Compound & Symmetry & Theory & Result & experiment \\
\hline
calcium ferrite (CaFe₂O₄) & - & r2SCAN+U shifted to the HSE06 gap & refractive index for 589 nm light polarised parallel to the a-axis 2.26; nb(589 nm) 2.33; refractive index along the c axis at 589 nm 2.32 & - \\
CdCeI₆ & P3̄1m & r2SCAN+rVV10 shifted to the HSE06 gap & index of refraction at 589 nm for light polarized perpendicular to the c-axis 2.90; refractive index along the c axis at 589 nm 2.69 & - \\
F₉Li₂NpTl₃ & P3̄m1 & r2SCAN shifted to the HSE06 gap & index of refraction at 589 nm for light polarized perpendicular to the c-axis 1.74; refractive index along the c axis at 589 nm 1.76 & - \\
FrIn(SeO4)2 & P-3 & r2SCAN shifted to the HSE06 gap & index of refraction at 589 nm for light polarized perpendicular to the c-axis 1.69; refractive index along the c axis at 589 nm 1.70 & - \\
Al₂Ca₃N₄ & P2₁2₁2₁ & r2SCAN shifted to the HSE06 gap & refractive index for 589 nm light polarised parallel to the a-axis 2.31; nb(589 nm) 2.29; refractive index along the c axis at 589 nm 2.28 & - \\
CoMnO4 & Pmc21 & r2SCAN+U+rVV10 shifted to the HSE06 gap & refractive index for 589 nm light polarised parallel to the a-axis 3.14; nb(589 nm) 3.13; refractive index along the c axis at 589 nm 2.44 & - \\
BaCrF6 & C2/m & r2SCAN+U shifted to the HSE06 gap & refractive index for 589 nm light polarised at an angle of 21° to the a-axis 1.60; nb(589 nm) 1.67; n at 589 nm along the indicatrix axis 34° from the crystallographic c axis 1.68 & - \\
Cl₃K₂N₃O₆Pt & P2₁/m & r2SCAN shifted to the HSE06 gap & nb(589 nm) 1.94; refractive index for 589 nm light polarised at an angle of 23° to the a-axis 1.95; n at 589 nm along the indicatrix axis 12° from the crystallographic c axis 2.09 & Cl3K2N3O6Pt (phase not stated): refractive index 1.74 (single crystal, least principal value, isomer with all NO2 trans to Cl) \\
Br₆NaReTl & P3̄1c & r2SCAN+rVV10 shifted to the HSE06 gap & index of refraction at 589 nm for light polarized perpendicular to the c-axis 2.24; refractive index along the c axis at 589 nm 2.28 & - \\
As₂SSe₂ & C2/m & r2SCAN+rVV10 shifted to the HSE06 gap & refractive index for 589 nm light polarised at an angle of 37° to the a-axis 4.46; n at 589 nm along the indicatrix axis 19° from the crystallographic c axis 5.20; nb(589 nm) 5.89 & As2SSe2 (amorphous): refractive index 2.7 (at 1550 nm) \\
Cu₂KSe₄V & Ama2 & r2SCAN shifted to the HSE06 gap & refractive index for 589 nm light polarised parallel to the a-axis 3.24; nb(589 nm) 3.28; refractive index along the c axis at 589 nm 3.33 & - \\
Fe₂Ge₃ & P4̄c2 & r2SCAN shifted to the HSE06 gap & index of refraction at 589 nm for light polarized perpendicular to the c-axis 4.86; refractive index along the c axis at 589 nm 4.19 & - \\
ZnO & P3m1 & r2SCAN shifted to the HSE06 gap & index of refraction at 589 nm for light polarized perpendicular to the c-axis 2.06; refractive index along the c axis at 589 nm 2.07 & ZnO (wurtzite, P63mc): refractive index 2 (single crystal, at 600 nm, in the basal plane), refractive index 2.02 (single crystal, at 589 nm, along c, 298 K) \\
F₅KNaY & C2/c & r2SCAN shifted to the HSE06 gap & refractive index along the c axis at 589 nm 1.36; nb(589 nm) 1.37; index of refraction for 589 nm light polarized perpendicular to the bc-plane 1.38 & - \\
MgMoF6 & R-3 & r2SCAN+U shifted to the HSE06 gap & index of refraction at 589 nm for light polarized perpendicular to the c-axis 1.57; refractive index along the c axis at 589 nm 1.59 & - \\
Bi₂Ca₄O₉ & P3̄c1 & r2SCAN shifted to the HSE06 gap & index of refraction at 589 nm for light polarized perpendicular to the c-axis 2.09; refractive index along the c axis at 589 nm 2.03 & - \\
SrBi7Ti6O24 & P1 & r2SCAN shifted to the HSE06 gap & real part of the refractive index at 589 nm with the electric field 35° off the b axis 2.52; refractive index for 589 nm light polarised at an angle of 44° to the a-axis 2.64; refractive index for 589 nm light polarised at an angle of 46° to the a-axis 2.74 & - \\
BCuGdO₅Ra & P4bm & r2SCAN shifted to the HSE06 gap & index of refraction at 589 nm for light polarized perpendicular to the c-axis 2.27; refractive index along the c axis at 589 nm 1.89 & - \\
As₂CeO₈Rb₃ & P3̄m1 & r2SCAN+U shifted to the HSE06 gap & index of refraction at 589 nm for light polarized perpendicular to the c-axis 1.67; refractive index along the c axis at 589 nm 1.68 & - \\
AlCsF₆Sn & Cm & r2SCAN shifted to the HSE06 gap & n at 589 nm along the indicatrix axis 16° from the crystallographic c axis 1.56; nb(589 nm) 1.58; refractive index for 589 nm light polarised at an angle of 16° to the a-axis 1.59 & - \\
B₂InO₆Pa & C2/c & r2SCAN shifted to the HSE06 gap & n at 589 nm along the indicatrix axis 15° from the crystallographic c axis 2.07; nb(589 nm) 2.14; refractive index for 589 nm light polarised at an angle of 35° to the a-axis 2.21 & - \\
Br₄Ga₂I₄Mn & C2/m & r2SCAN+U+rVV10 shifted to the HSE06 gap & nb(589 nm) 1.94; refractive index for 589 nm light polarised at an angle of 36° to the a-axis 2.09; n at 589 nm along the indicatrix axis 38° from the crystallographic c axis 2.14 & - \\
orthorhombic CsPbBr3 & Pnma & r2SCAN shifted to the HSE06 gap + spin-orbit coupling & refractive index for 589 nm light polarised parallel to the a-axis 2.09; nb(589 nm) 2.17; refractive index along the c axis at 589 nm 2.13 & - \\
Sr2Ca3P4 & P21/c & r2SCAN shifted to the HSE06 gap & refractive index for 589 nm light polarised at an angle of 35° to the a-axis 3.08; n at 589 nm along the indicatrix axis 11° from the crystallographic c axis 3.16; nb(589 nm) 3.17 & - \\